Task: estimate the PBE0 result for Yb (ytterbium) (space group Fm3̄m).
Answer: volume of the conventional unit cell (4 atoms) 167.2 Å³ and volume per atom 41.81 Å³

Task: estimate the MS-PBEl result for Sc₂C (discandium carbide) (space group Fd3̄m).
Answer: unit cell volume 865.2 Å³ and number of formula units Z 16

Q: What does DFT-HSE06 give for MoHfSb₄ (space group Cm)?
A: The unit cell volume (Z = 2) is 271.9 Å³.

Q: What does PET-MAD-S 1.6 (machine-learned potential) give for Ga₂Y₂Ge₂N (space group I4/mmm)?
A: The conventional cell volume is 258.2 Å³ and the number of formula units Z is 2.

Task: estimate the DFT-PBE result for fluorite-type nickel disilicide.
Answer: volume of the unit cell 162.1 Å³ and number of formula units Z 4

Q: What does DFT-HSE06 give for Sn5Ge2Si3 (space group Imm2)?
A: The unit-cell volume is 552.3 Å³ and the number of atoms in the cell is 20.

Task: estimate the PET-MAD-S 1.6+D3(BJ) (machine-learned potential) result for In₄SbAs₃ (space group P4̄3m).
Answer: cell volume (8 atoms) 236.1 Å³

Q: What does DFT-r2SCAN give for ErDyO₂S (space group P3m1)?
A: The cell volume (5 atoms) is 80.35 Å³ and the volume per atom is 16.07 Å³.

Task: estimate the MACE-MPA-0 (machine-learned potential) result for NbPbCaKO₆ (space group F4̄3m).
Answer: unit cell volume 573.8 Å³ and number of atoms in the cell 40

Task: estimate the GFN1-xTB (tight binding) result for bct tin (space group I4/mmm).
Answer: volume of the unit cell 39.53 Å³ and number of atoms in the cell 2

Q: What does HSE06+D3(BJ) give for V3S5Se (space group P3m1)?
A: The volume of the unit cell is 149.0 Å³ and the number of formula units Z is 1.

Q: What does DFT-HSE06 give for PtNbTi₂ (space group Fm3̄m)?
A: The conventional cell volume (16 atoms) is 251.9 Å³.

Q: What does DFT (LDA) give for SnI₃ (space group R3̄)?
A: The unit-cell volume (hexagonal axes, Z = 6) is 1011 Å³.

Task: estimate the DFT-r2SCAN result for Cu₁₄Pt₂₁Li₄ (space group C2/m).
Answer: unit cell volume 1071 Å³ and number of atoms in the cell 78

Task: estimate the DFT-r2SCAN result for Cs4BeAs2 (space group R-3m).
Answer: unit-cell volume (hexagonal axes, Z = 3) 914.7 Å³

Q: What does DFT-r2SCAN give for BeIr₄Si₂ (space group P4/mmm)?
A: The unit cell volume (Z = 1) is 91.14 Å³.

Task: estimate the DFT-r2SCAN result for AcN (actinium nitride) (space group P6₃mc).
Answer: conventional cell volume 99.80 Å³ and number of formula units Z 2

Task: estimate the SevenNet-l3i5 (machine-learned potential) result for AgLi₅O₄ (space group C2/m).
Answer: cell volume (Z = 2) 213.0 Å³

Q: What does DFT-r2SCAN give for CuZn3O(PO4)2 (space group C2/m)?
A: The unit cell volume (Z = 4) is 663.0 Å³.

Q: What does PET-MAD-S 1.6 (machine-learned potential) give for Re₃MoS₄Te₄ (space group R3m)?
A: The cell volume V (hexagonal axes, 36 atoms) is 776.2 Å³ and the volume per atom is 21.56 Å³.

Task: estimate the DFT-HSE06 result for LiBa2CuSb2 (space group P-6m2).
Answer: unit-cell volume 182.5 Å³ and number of formula units Z 1

Task: estimate the TPSS result for ZrHfC₂ (space group P4/mmm).
Answer: cell volume V (4 atoms) 51.09 Å³

Q: What does r2SCAN+rVV10 give for SrBaC₂O₆ (space group P2₁/m)?
A: The volume of the unit cell is 286.3 Å³ and the number of formula units Z is 2.

Task: estimate the DFT-HSE06 result for Sn₂CdPbTe₂Se₂ (space group Pmmm).
Answer: volume of the conventional unit cell (8 atoms) 234.1 Å³

Q: What does MEAM (force field) give for NiCoFe (space group Pnma)?
A: The unit cell volume (12 atoms) is 136.5 Å³.

Q: What does DFT-PBEsol give for TlAlPSb (space group Pmm2)?
A: The unit-cell volume (8 atoms) is 224.4 Å³ and the volume per atom is 28.05 Å³.

Task: estimate the r2SCAN+SOC result for CuNb₂CS₂ (space group P3m1).
Answer: volume of the unit cell 88.11 Å³ and number of formula units Z 1

Task: estimate the DFT (LDA) result for CdMg₄S₅ (space group I4̄m2).
Answer: cell volume V 444.4 Å³, number of atoms in the cell 20 and volume per atom 22.22 Å³

Task: estimate the MS2 result for Ga₂Li (space group P6/mmm).
Answer: unit cell volume 49.56 Å³, number of atoms in the cell 3 and volume per atom 16.52 Å³

Task: estimate the rigid-ion Morse (force field) result for GeZr₄O₁₀ (space group I4/mmm).
Answer: unit cell volume 320.0 Å³ and number of atoms in the cell 30

Task: estimate the DFT-PBEsol result for WTaCSi (space group R3m).
Answer: conventional cell volume (hexagonal axes, 12 atoms) 160.0 Å³ and volume per atom 13.33 Å³

Task: estimate the PET-OMat-S (machine-learned potential) result for WNb₂Hf₃N₆ (space group Cmmm).
Answer: unit cell volume (Z = 2) 269.8 Å³